{"compound": "BaMnSe3", "space_group": "P21/m", "method": "r²SCAN+rVV10", "spontaneous magnetization [T]": 0.27, "electron spin polarisation at εF [%]": 99}
{"compound": "Sr5Zn2In intermetallic", "space_group": "#140", "method": "r²SCAN", "spontaneous magnetization [T]": 0.011, "electron spin polarisation at εF [%]": 30}
{"compound": "vanadium chromium phosphide (VCrP)", "space_group": "#46", "method": "r²SCAN", "spontaneous magnetization [T]": 0.016, "electron spin polarisation at εF [%]": -25}
{"compound": "thallium magnesium manganese fluoride (Tl4Mg3MnF12)", "space_group": "#229", "method": "r²SCAN+U", "spontaneous magnetization [T]": 0.21}